According to r²SCAN+SOC, La2AlSi (space group Pmc21, no. 26) has a unit cell volume of 220.6 Å³ and a number of atoms in the cell of 8. At the r²SCAN level, La2CeN3 (space group C2/c, no. 15) shows a unit cell volume (24 atoms) of 427.0 Å³. At the SCAN level, L12 TaAl3 shows a unit cell volume (Z = 1) of 62.20 Å³. At the optB88-vdW level, antiperovskite Lu3InN (space group Pm-3m, no. 221) shows a unit cell volume of 101.4 Å³, a number of formula units Z of 1 and a volume per atom of 20.29 Å³.